Crystal, Symmetry, Method, Result
InAlN2, Pmn21, PET-OMat-S (machine-learned potential), cell volume 104.5 Å³; number of formula units Z 2; volume per atom 13.07 Å³
Ba₂CaWO₆, C2/m, r²SCAN, cell volume 296.7 Å³; number of formula units Z 2
Tl₂SiTeO₆, P3̄1c, r2SCAN+rVV10, cell volume (20 atoms) 317.4 Å³
TiTa₃N₆, Cm, r²SCAN, cell volume (Z = 14) 1695 Å³; volume per atom 12.11 Å³
NaSnAs, P6₃mc, r2SCAN+D3(BJ), cell volume 159.2 Å³; number of atoms in the cell 6
NiSi, C2/m, HISS, cell volume 185.8 Å³; number of atoms in the cell 16; volume per atom 11.61 Å³
Ti₂CoSb, P2₁/m, optPBE-vdW, cell volume 138.7 Å³; number of atoms in the cell 8
Sc2CuAg2, I4/mmm, N12, cell volume 178.4 Å³; number of formula units Z 2; volume per atom 17.84 Å³